DFT results

| compound | space group | functional | αV/3 (300 K, full QHA, HSE06) [×10⁻⁶ K⁻¹] |
|---|---|---|---|
| inverse spinel Mg₂SnO₄ | Imma | fully quasi-harmonic phonons in HSE06 (with r²SCAN's k-mesh correction) | 7.2 |